Crystal, Space group, Theory, Result
Sc5IrAu4, "P4/mmm, No. 123", DFT (r2SCAN), states at Fermi level with spin-orbit coupling 0.63 per eV per atom
CsZnAmTe3, Cmcm, r2SCAN+rVV10, states at Fermi level with spin-orbit coupling 0.51 per eV per atom
Ag3Au7Al2, "P-1, No. 2", DFT (r2SCAN), states at Fermi level with spin-orbit coupling 0.28 per eV per atom
Ag2SnSbTe4, "P2/m, No. 10", r2SCAN+rVV10, states at Fermi level with spin-orbit coupling 0.23 per eV per atom
WFe4Ni, "F-43m, No. 216", DFT (r2SCAN), states at Fermi level with spin-orbit coupling 0.88 per eV per atom; cohesive energy with spin-orbit coupling 4.89 eV/atom
ScHfTi, P-6m2, DFT (r2SCAN), states at Fermi level with spin-orbit coupling 0.81 per eV per atom; cohesive energy with spin-orbit coupling 4.84 eV/atom
La4Ir2Ge, "I-42d, No. 122", DFT (r2SCAN), states at Fermi level with spin-orbit coupling 0.74 per eV per atom
Ba5CaAu3, "P2/m, No. 10", DFT (r2SCAN), states at Fermi level with spin-orbit coupling 0.79 per eV per atom
NiPtSi2, "P4mm, No. 99", DFT (r2SCAN), states at Fermi level with spin-orbit coupling 0.22 per eV per atom; cohesive energy with spin-orbit coupling 5.20 eV/atom
Sr2Pt6Ge3, "P-62m, No. 189", DFT (r2SCAN), states at Fermi level with spin-orbit coupling 0.38 per eV per atom
Mg2Ir, "I4/mcm, No. 140", DFT (r2SCAN), states at Fermi level with spin-orbit coupling 0.54 per eV per atom; cohesive energy with spin-orbit coupling 3.60 eV/atom
NiPt3Al, Cmcm, DFT (r2SCAN), states at Fermi level with spin-orbit coupling 0.58 per eV per atom; cohesive energy with spin-orbit coupling 5.29 eV/atom
LaPt10Bi, "Pmmm, No. 47", DFT (r2SCAN), states at Fermi level with spin-orbit coupling 0.71 per eV per atom
BiSb2Te4, "R-3m, No. 166", r2SCAN+rVV10, states at Fermi level with spin-orbit coupling 0.46 per eV per atom
Mg2AuZn3, "R-3m, No. 166", DFT (r2SCAN), states at Fermi level with spin-orbit coupling 0.22 per eV per atom
Ba3Au2P4, "C2/m, No. 12", r2SCAN+rVV10, states at Fermi level with spin-orbit coupling 0.35 per eV per atom
Rh4Ir5Pt, "C2/m, No. 12", DFT (r2SCAN), states at Fermi level with spin-orbit coupling 1.06 per eV per atom; cohesive energy with spin-orbit coupling 5.84 eV/atom
TiTaBi, P4/nmm, r2SCAN+rVV10, states at Fermi level with spin-orbit coupling 0.83 per eV per atom
Sr2In3Sn2, "C2/m, No. 12", DFT (r2SCAN), states at Fermi level with spin-orbit coupling 0.28 per eV per atom
MnNiRhSn, F-43m, DFT (r2SCAN), states at Fermi level with spin-orbit coupling 0.75 per eV per atom
CuInSn2Se5, Cmc21, r2SCAN+rVV10, states at Fermi level with spin-orbit coupling 0.38 per eV per atom
Zr12AuAl3, "P4/mmm, No. 123", DFT (r2SCAN), states at Fermi level with spin-orbit coupling 0.85 per eV per atom
RhPt4In, "C2/m, No. 12", DFT (r2SCAN), states at Fermi level with spin-orbit coupling 1.05 per eV per atom
PaSiBr, "R-3m, No. 166", r2SCAN+rVV10, states at Fermi level with spin-orbit coupling 0.88 per eV per atom